First-principles data

With HSE06, we obtain for a (30-1) slab of Er3S6Sm (P2_1/m, no. 11) (S-terminated, with 2 S, S and 2 S beneath, from the bulk band edges) (remark: 4f levels left out) an E_vac − E_VBM of 6.76 eV.
Calculations on 193Ir Mössbauer spectroscopy of IrZnZr4 (I422, no. 97) with r2SCAN yield a δ(Ir) relative to metallic Ir of 2.24 mm/s.
Calculations on a Cl interstitial defect (Cl_i) in amorphous tellurium-oxygen (33.3 at.% Te and 66.7 at.% O) (site average) with HSE06 (remark: this method failed its lab check; a learned potential made the glass) yield a (0/-1) CTL above the VBM of 0.58 eV and a (0/-1) CTL below the CBM of 3.34 eV.
With r2SCAN, we obtain for CoF6NaRh (P312, no. 149) an E_f of -2.26 eV/atom.
With HSE06 with spin-orbit coupling, we obtain for BiCuP2S6 (R-3, no. 148) a minimum direct gap minus fundamental gap from HSE06 with spin-orbit coupling of 0.29 eV and a HSE06 band gap reduction due to spin-orbit coupling of 0.67 eV.
With r2SCAN, we obtain for AcRu2Si2 (I4/mmm) an avg. Bader vol. (Ac) of 23.6 Å³, an avg. Bader vol. (Ru) of 19.9 Å³ and an avg. Bader vol. (Si) of 15.8 Å³.
Calculations on Cl8Li2Th (C2/m, no. 12) with r²SCAN+rVV10 yield a hull distance of 116 meV/atom, an E_coh of 3.70 eV/atom, a density ρ of 2.74 g/cm3 and a formation energy with SOC of -1.872 eV/atom.
Calculations on Ti3Mn3GeSi2 (P-62m) with r2SCAN yield a saturation magnetization of 0.67 T and a DOS spin polarization at E_F of 32 %.
Calculations on LuN2Zr (R-3m, no. 166) with r2SCAN yield a density ρ of 9.740 g/cm3, a ⟨d_NN⟩ of 2.310 Å, a unit cell dimension a of 3.278 Å, a lattice constant c of 16.17 Å and a mean distance between the lutetium site and the 6 closest atoms of 2.351 Å.
Calculations on hole-type charge carriers in BiKO2 (C2/c, no. 15) with r²SCAN + spin-orbit coupling yield a 600 K Seebeck coefficient when doped to 1e+18 carriers per cubic centimeter of 695 uV/K, a 600 K Seebeck coefficient when doped to 1e+19 carriers per cubic centimeter of 497 uV/K, a 600 K Seebeck coefficient when doped to 1e+20 carriers per cubic centimeter of 303 uV/K and a 600 K Seebeck coefficient when doped to 1e+21 carriers per cubic centimeter of 133 uV/K.
With HSE06, we obtain for an indium–oxygen divacancy (Vac_In–Vac_O) in c-In2O3 (remark: the host may rearrange around v_In–v_O(+2)) a binding energy of the complex for Vac_In^{0} + Vac_O^{+2} -> (Vac_In-Vac_O)^{+2} (positive means attraction) of 1.33 eV.
With SCAN, we obtain for BiNbO4 (Cmc2_1, no. 36) a magnetic moment of 0.00 μB per atom.
With r2SCAN, we obtain for CuGeON (Pmc21) an E_f of -0.63 eV/atom.
With r2SCAN, we obtain for the (100) surface of half-Heusler ScPdSb (F-43m) (ending in half a plane of Pd over ScSb, from the bulk band edges) an E_vac − E_VBM of 3.83 eV.
Calculations on HgSn2As2 (R-3m) with r²SCAN+rVV10 yield a volume of 25.4 A^3/atom.
Calculations on AsBa8Br4Sb3 (R-3m, no. 166) with r²SCAN+rVV10 yield a hull distance of 28 meV/atom, an E_coh of 4.01 eV/atom, a density ρ of 4.73 g/cm3 and a formation energy with SOC of -1.812 eV/atom.
Calculations on GePd3 (Pnma, no. 62) with r2SCAN yield a rigidity modulus of 38.9 GPa, a Young's modulus E of 108 GPa, a negative ratio of transverse to axial strain of 0.38, a density ρ of 10.7 g/cm3, a K of 147 GPa and an elastic anisotropy index Aᵁ of 0.83.
Calculations on HfPd6Ta (P6_3/mmc, no. 194) with r2SCAN yield a density of states at the Fermi level with spin-orbit coupling of 0.31 per eV per atom.
Calculations on YbMn2Sb2 (P-3m1) with r²SCAN+rVV10 yield an average net Bader charge per Yb atom of 1.42 e, an average net Bader charge per Mn atom of 0.71 e and an average net Bader charge per Sb atom of -1.42 e.
Calculations on Au3BiSe4 (I-42m, no. 121) with PET-OMat-S (machine-learned potential) yield an E_f of -0.02 eV/atom.
With r²SCAN+DMFT at 600 K with a fixed double counting, paramagnetic, we obtain for Ti5Sb (P-62m) (double counting: fixed, bands: r2scan, kelvin: 600) a calculated paramagnetic-phase band gap from dynamical mean-field theory of 0.0 eV, a m*/m_DFT from DMFT of 1.20, a Sommerfeld coefficient γ per formula unit from DMFT of 20.9 mJ/(mol K²), a DMFT persistent local moment of 0.16 μ_B and an instantaneous local moment (DFT+DMFT) of 1.654 μ_B.
With r2SCAN, we obtain for Li2O2 (Immm, no. 71) an abs(C_Q) for O of 19.1 MHz and a highest ν_NQR(O) of 5.73 MHz.
With r²SCAN+U shifted to the HSE06 gap, we obtain for Sr2CrTaO6 (Fm-3m) a static index of refraction (electronic only) of 2.09, a clamped-ion dielectric permittivity ε(∞) of 4.35, an index of refraction n for 589 nm light of 2.14, an Abbe number of 31, a direct absorption edge (α = 1 μm⁻¹) of 4.89 eV and a calculated absorption onset energy minus bandgap of 1.09 eV.
Calculations on AuTaBr6 (R-3) (at 8 GPa) with RS-DDH yield a calculated minimum direct band gap of 1.332 eV.
Calculations on AlB6Sb7 (R3) with r2SCAN yield a volume of 19.6 A^3/atom.
With ensemble Monte Carlo (on r²SCAN's valleys corrected by HSE06), we obtain for BeGeN2 (Pmc2_1, no. 26) (bands: hse06, direction: fastest, kelvin: 300, field: 100, length: 50) a peak drift velocity v_p of electrons of 2.58 10⁷ cm/s, an applied field needed to bring electrons to 90% of their highest drift velocity of 190 kV/cm, a percentage fall in electron velocity from its maximum on doubling the field of 18 %, an electron drift velocity v_d at E = 100 kV/cm of 1.97 10⁷ cm/s, an ensemble-averaged electron energy at a field strength of 100 kV/cm of 0.083 eV and a mean electron velocity over the first 50 nm of travel (E = 100 kV/cm) of 1.81 10⁷ cm/s.
With optB88-vdW+U, we obtain for a neutral U vacancy defect (Vac_U) in Cs2O7U2 (C2/m, no. 12) (33-atom simulation cell) a calculated energy gap between occupied and unoccupied states of 0.000 eV.
With r2SCAN, we obtain for AlAu2CdLi4 (P-4m2, no. 115) a visible light transmittance of a 10 nm film of 49 %, a spectral width of the hyperbolic regime of 0.00 eV and an average interband contribution to Im(ε) in the 800–2500 nm range of 40.
Calculations on Li3Np2RbS6 (C2/m, no. 12) with r²SCAN+rVV10 yield a Li–S nearest-neighbor distance of 2.40 Å, a Np–S nearest-neighbor distance of 2.55 Å and a Rb–S nearest-neighbor distance of 3.33 Å.
With r2SCAN, we obtain for NiPt3 (Cmmm) a real part of the dielectric function at 633 nm of -21 and a dielectric loss factor ε″ at 633 nm wavelength of 23.
Calculations on Sc2ZnB2 (Cmmm) with r2SCAN (remark: metallic, and in good metals electrons carry most of the heat) yield a ratio of bulk to shear moduli (K/G) of 1.26, a P-wave velocity V_P of 7.47 km s⁻¹, a transverse sound velocity of 4.64 km s⁻¹, a mean sound speed of 5.11 km s⁻¹, a θ_Debye of 641 K and a minimum lattice thermal conductivity of 1.7 W/m·K.
Calculations on BaNi2O6Ti (C2/m, no. 12) with r²SCAN+U yield a volume of 11.6 A^3/atom.